Simulation summary

compound & symmetry & functional & resistivity–mean free path product along the worst axis [×10⁻¹⁶ Ω m²] \\
\hline
LaSbO & I4/mmm & r2SCAN meta-GGA & 285 \\